compound  symmetry  functional  result
orthorhombic Ag5 Ca2 Zn1  Cmcm  r2SCAN  states at the Fermi level per eV per atom of its element (Ca 3d) 0.40; states at the Fermi level per eV per atom of its element (Ag 4d) 0.032; states at the Fermi level per eV per atom of its element (Zn 3d) 0.004
orthorhombic Ba1 Cu1 O5 Yb2  Pnma  r2SCAN  formation energy -2.76 eV per atom